Computed values

According to r²SCAN, Y$_{2}$Ir$_{2}$In$_{3}$ in #12 has an absorption of a small sphere in water (400 to 700 nm) of 15 μm²/μm³ and an absorption of a small sphere in water (700 to 1350 nm) of 6.4 μm²/μm³.
According to r²SCAN, Hf$_{4}$RhZn in #123 has an absorption of a small sphere in water (400 to 700 nm) of 12 μm²/μm³ and an absorption of a small sphere in water (700 to 1350 nm) of 6.2 μm²/μm³.